K$_2$NaMoO$_4$ (potassium sodium molybdenum oxide) (space group I-4, tetragonal); r2SCAN+U; net magnetic moment per f.u. 0.00 μ_B
YFe$_4$Ni$_3$O$_{12}$ (yttrium iron nickel oxide) (space group Im-3, cubic); PBE+U; net magnetic moment per f.u. 23.0 μ_B
La2NiO4 (space group I4/mmm); optB86b-vdW (remark: other calculations of this phase find no net moment); net magnetic moment per f.u. 0.73 μ_B
Ta7Si5As6S (space group P-4m2); LDA; net magnetic moment per f.u. 0.00 μ_B
Sn7GeO16 (space group Immm); r²SCAN; net magnetic moment per f.u. 0.00 μ_B
Ca$_4$Cu$_2$Te$_3$ (calcium copper telluride) (space group P-3m1, trigonal); PBEsol; net magnetic moment per f.u. 0.00 μ_B
lithium ruthenate (space group Immm, orthorhombic); r²SCAN (remark: another spin order may be lower); net magnetic moment per f.u. 2.00 μ_B
Ni$_2$Cu$_4$Al intermetallic (space group R3m, rhombohedral); HSE03 (remark: another spin order may be lower); net magnetic moment per f.u. 1.17 μ_B